Task: estimate the r²SCAN result for Bi4Na5Se9 (space group C2/m, #12).
Answer: unit cell volume (36 atoms) 956.5 Å³ and volume per atom 26.57 Å³

Q: What does EAM (force field) give for Cu3Pd2 (space group C2/m, #12)?
A: The unit cell volume is 131.8 Å³ and the number of atoms in the cell is 10.

Q: What does PBEsol give for Ca2OI2 (space group Cmmm, #65)?
A: The unit cell volume (Z = 2) is 271.9 Å³.

Q: What does PBEsol give for In3AlN2Sb2 (space group Pmm2)?
A: The unit cell volume (8 atoms) is 175.4 Å³ and the volume per atom is 21.92 Å³.

Task: estimate the PET-OMat-S (machine-learned potential) result for ordered Hf0.25Zr0.25Ti0.5O2 (space group I-4m2, #119).
Answer: unit cell volume 299.0 Å³ and number of atoms in the cell 24

Q: What does r2SCAN+U+rVV10 give for delafossite CoCuO2 (space group R-3m, #166)?
A: The unit cell volume (hexagonal axes, Z = 3) is 116.6 Å³.

Task: estimate the PBEsol result for GaAs.
Answer: unit cell volume 181.6 Å³ and number of atoms in the cell 8

Q: What does LDA give for ordered In0.5Al0.5P (space group Pmc21, #26)?
A: The unit cell volume is 178.5 Å³ and the number of atoms in the cell is 8.

Q: What does r2SCAN+rVV10 give for PtCs2Se2 (space group Immm, #71)?
A: The unit cell volume is 315.1 Å³ and the number of formula units Z is 2.

Q: What does PBEsol give for ErCsSe4 (space group P4/nbm, #125) (remark: not the ground state)?
A: The unit cell volume is 338.2 Å³ and the number of formula units Z is 2.

Task: estimate the r2SCAN+U result for Al2FeO4 (space group Pm, #6).
Answer: unit cell volume (Z = 4) 271.0 Å³

Q: What does r²SCAN give for Co2FeV (space group P4/mmm, #123)?
A: The unit cell volume (4 atoms) is 46.92 Å³.

Q: What does r2SCAN+rVV10 give for ordered Ge0.75Si0.25Nb2Te4 (space group P-1, #2)?
A: The unit cell volume is 740.9 Å³ and the number of atoms in the cell is 28.

Task: estimate the PBEsol result for B1 CsF.
Answer: unit cell volume 211.4 Å³, number of formula units Z 4 and volume per atom 26.43 Å³

Task: estimate the PBEsol result for WCrAgScO8 (space group I-4m2, #119).
Answer: unit cell volume (Z = 2) 311.0 Å³

Q: What does r²SCAN give for B3P2N (space group P3m1, #156)?
A: The unit cell volume is 116.8 Å³ and the number of atoms in the cell is 12.

Q: What does r²SCAN give for BaB2O4 (space group R-3, #148)?
A: The unit cell volume (hexagonal axes, 63 atoms) is 900.9 Å³ and the volume per atom is 14.30 Å³.

Task: estimate the r2SCAN+rVV10 result for CsSi3As3 (space group Pbam, #55).
Answer: unit cell volume 765.0 Å³, number of atoms in the cell 28 and volume per atom 27.32 Å³

Q: What does r2SCAN+rVV10 give for Ag3YSb2 (space group P4/nmm, #129)?
A: The unit cell volume (12 atoms) is 262.1 Å³ and the volume per atom is 21.84 Å³.

Q: What does r²SCAN give for Cu5Pd6S (space group Immm, #71)?
A: The unit cell volume (Z = 2) is 322.3 Å³.

Task: estimate the PBE result for Heusler SnCuNi2.
Answer: unit cell volume (16 atoms) 215.2 Å³

Task: estimate the r2SCAN+rVV10 result for C15H15BrO3 (space group P21).
Answer: unit cell volume (Z = 2) 671.2 Å³

Q: What does r²SCAN give for Pt2NiY (space group Cmcm, #63)?
A: The unit cell volume is 271.4 Å³ and the number of formula units Z is 4.

Task: estimate the r²SCAN result for Ba5PbBi6O17F (space group P1).
Answer: unit cell volume 1013 Å³ and number of atoms in the cell 60

Task: estimate the r²SCAN result for GdLaSb4 (space group Cmc21, #36).
Answer: unit cell volume (Z = 4) 715.0 Å³

Q: What does r2SCAN+rVV10 give for cubic In5AgS8?
A: The unit cell volume (Z = 4) is 1273 Å³ and the volume per atom is 22.73 Å³.

Task: estimate the PET-OMAD-S (machine-learned potential) result for Sn2C7Si (space group Cm, #8).
Answer: unit cell volume 203.6 Å³ and number of formula units Z 2

Q: What does PBEsol give for ordered PbTe0.5S0.5 (space group R-3m, #166)?
A: The unit cell volume (hexagonal axes, 12 atoms) is 349.9 Å³ and the volume per atom is 29.16 Å³.

Q: What does PBEsol give for HfZrSi2 (space group Pmn21)?
A: The unit cell volume is 136.2 Å³ and the number of formula units Z is 2.

Q: What does PBEsol give for AlMo2VC2 (space group P63/mmc, #194)?
A: The unit cell volume (12 atoms) is 138.9 Å³ and the volume per atom is 11.57 Å³.

Task: estimate the r2SCAN+rVV10 result for PtRuBa2P (space group P4/nmm, #129).
Answer: unit cell volume 271.3 Å³ and number of atoms in the cell 10

Q: What does r2SCAN+U give for MnAg2F6 (space group P-31m, #162)?
A: The unit cell volume is 123.0 Å³ and the number of atoms in the cell is 9.